DFT results

crystal, space group, functional, energy above the convex hull [meV/atom], atomisation energy per atom [eV/atom], density of states at the Fermi energy [per eV per atom], bare Sommerfeld coefficient [mJ/(mol K²)], density ρ [g/cm³], formation enthalpy with spin-orbit coupling [eV/atom]
Pd6Pt3Cu, P21/m, r²SCAN, 21, 4.60, 1.40, 33.0, 14.55, -0.048